First-principles data

Q: What does PBEsol+SOC give for Ni8Sn (I4/mmm)?
A: The total magnetization is 2.31 μB per formula unit.

Task: estimate the LAK result for VCo2 (P-3m1) (remark: another spin order may be lower).
Answer: total magnetization 2.92 μB per formula unit